Computed values

laitakarite (Bi4Se3) (R-3m) by HSE06 + spin-orbit coupling → intrinsic S at 300 K -41 μV K⁻¹, intrinsic S at 600 K -70 μV K⁻¹, intrinsic S at 900 K -73 μV K⁻¹
Ga2TeSe4 (I4/m, #87), P-on-Se substitution (P_Se) by r2SCAN+rVV10 with HSE06 band edges → ε(0/-1) − E_v 0.40 eV, E_c − ε(0/-1) 1.80 eV
B-Ta2O5 (C2/c, #15) by DFT-r2SCAN → enthalpy of formation -3.10 eV/atom; vs measured: Ta2O5 (phase not stated): formation enthalpy = -489 kcal/mol, or -3.029 eV/atom (298 K)
TiTa2Nb2 (C2/m) by DFT-r2SCAN → bulk modulus 171 GPa
delafossite AgTaN2 by HSE06, of the electrons alone, at long wavelengths → birefringence 0.375, n 3.113
TiSiO4 (F-43m, #216) by r2SCAN+rVV10 → rigidity modulus 27 GPa, E 76 GPa
HoAu2In (Fm-3m, #225) by HSEsol → net magnetic moment μ 0.84 Bohr magnetons per atom
C6H8CdCl2N2 (P21/m) by r2SCAN+rVV10 → nitrogen phonon band centre 657 cm-1, hydrogen phonon band centre 1705 cm-1, cadmium phonon band centre 101 cm-1, carbon phonon band centre 863 cm-1, chlorine phonon band centre 146 cm-1